| Compound | Symmetry | Theory | Calculated band-gap energy [eV] |
|---|---|---|---|
| ZnNbPt2 | P4/mmm, tetragonal | DFT-HSE06 | 0.00 |